Simulation summary

Within HSE06, GeK₂S₄Si (Pmn2₁) is found to have a calculated band gap of 3.07 eV. Within r²SCAN, Sc2SnO5 (P-1) (no spin) is found to have a calculated band gap of 3.32 eV. Ag₆SnTe₄ (Fmm2) was studied in HSE06, where its calculated band gap equals 0.28 eV. Within HSE06, AgTi₄Zn (P4/mmm) is found to have a calculated band gap of 0.00 eV.